First-principles data

V₅Sb₄ (vanadium antimonide) in I4/m, #87 by r2SCAN → unit cell volume 369.0 Å³, number of formula units Z 2, volume per atom 20.50 Å³
SnSi₃ (tin silicide) in P6̄m2, #187 by PET-OMat-S (machine-learned potential) → unit cell volume 191.4 Å³, number of atoms in the cell 8